DFT results

* Ca2TiRuO6 (P21/c): r²SCAN volumetric mass density 4.80 g/cc, energy above the convex hull of competing phases 5 meV per atom, atomization energy per atom 5.98 eV/atom, DOS at the Fermi level 0.26 per eV per atom
* CsCdP (cesium cadmium phosphide) (I4<sub>1</sub>/acd): r2SCAN+rVV10 volumetric mass density 4.53 g/cc, energy above the convex hull of competing phases 47 meV per atom, atomization energy per atom 2.33 eV/atom